DFT results

crystal & space group & theory & ħω_p [eV] & rms Fermi velocity ⟨v_F²⟩^(1/2) [×10⁵ m/s] & ρ0λ product [×10⁻¹⁶ Ω m²] & min. plasma freq. [eV] & largest principal plasma frequency [eV] & resistivity–mean free path product along the best axis [×10⁻¹⁶ Ω m²] \\
\hline
Y5SiTe4 & I4/m & r2SCAN+rVV10 & 3.80 & 5.60 & 20.2 & 3.47 & 4.38 & 17.2 \\
intermetallic Ca3Pd4Al2 & C2/m & r2SCAN & 4.69 & 6.36 & 15.1 & 2.93 & 6.15 & 9.71 \\
intermetallic Sc4MnAl3 & Pmmm & r2SCAN & 2.90 & 3.21 & 20.8 & 1.62 & 3.53 & 15.1 \\
Cu6ZnGe & P-6m2 & r2SCAN & 7.00 & 8.84 & 9.42 & 6.54 & 7.85 & 7.47 \\